Simulation summary

DFT (PBEsol) run on NpSn3 [Pm-3m] finished: conventional cell volume (4 atoms) = 95.61 Å³, volume per atom = 23.90 Å³
DFT (PBEsol) run on Al2NP [Pmn21] finished: volume of the unit cell = 116.5 Å³, number of atoms in the cell = 8, volume per atom = 14.57 Å³
HSE06 hybrid DFT run on ordered ReSTe0.5Se0.5 [Imm2] finished: unit cell volume = 479.9 Å³, number of atoms in the cell = 24
PET-OMat-S (machine-learned potential) run on LaPt [Cmcm] finished: unit cell volume (8 atoms) = 204.1 Å³, volume per atom = 25.51 Å³
DFT (PBE) run on Si2CGe [R3m] finished: conventional cell volume (hexagonal axes) = 183.9 Å³, number of formula units Z = 3
PET-MAD-S 1.6 (machine-learned potential) run on Sn2STe [Cm] finished: cell volume V = 234.3 Å³, number of formula units Z = 2
MACE-MPA-0 (machine-learned potential) run on Ti8C5 [R-3m] finished: cell volume V (hexagonal axes, 39 atoms) = 482.7 Å³
r2SCANh run on Hg7Zn24GeS32 [Cm] finished: unit-cell volume (128 atoms) = 2691 Å³
MACE-MPA-0 (machine-learned potential) run on V2W [I4/mmm] finished: cell volume V (6 atoms) = 86.20 Å³
SevenNet-0 (machine-learned potential) run on NiAl4 [R-3m] finished: unit cell volume (hexagonal axes) = 224.0 Å³, number of formula units Z = 3
DFT (PBEsol) run on Nb8Pd [Fmmm] finished: unit cell volume (36 atoms) = 618.0 Å³
PBEsol0 run on Ba4N2FBr [R-3m] finished: cell volume V (hexagonal axes) = 600.8 Å³, number of formula units Z = 3